First-principles data

According to DFT (PBEsol), intermetallic Pd3Al (space group Cmcm, orthorhombic) (wavelength: 532, thickness: 10) has a chroma C* of 4, a share of sunlight that a flat surface absorbs of 36 %, a transmittance of daylight through a film 10 nm thick of 28 %, a width of the hyperbolic range of photon energy of 0.00 eV and a contrast of the reflectance between polarisations at 532 nm of 3 points.

According to r²SCAN+rVV10, intermetallic SrGaSn (space group P63/mmc, hexagonal) (wavelength: 633, thickness: 10) has a chroma C* of 1, a share of sunlight that a flat surface absorbs of 47 %, a transmittance of daylight through a film 10 nm thick of 17 %, a width of the hyperbolic range of photon energy of 0.00 eV and a contrast of the reflectance between polarisations at 633 nm of 1 points.

At the DFT (PBEsol) level, intermetallic MgZrPt (space group F-43m, cubic) (wavelength: 633, thickness: 10) shows a chroma C* of 21, a share of sunlight that a flat surface absorbs of 48 %, a share of daylight that a film 10 nm thick passes of 19 % and a width of the hyperbolic range of photon energy of 0.00 eV.

According to DFT (PBEsol), MgZnP2 (magnesium zinc phosphide) (space group P4/mmm, tetragonal) (wavelength: 532, thickness: 10) has a chroma C* of 16, a share of sunlight that a flat surface absorbs of 30 %, a share of daylight that a film 10 nm thick passes of 46 % and a width of the hyperbolic range of photon energy of 0.00 eV.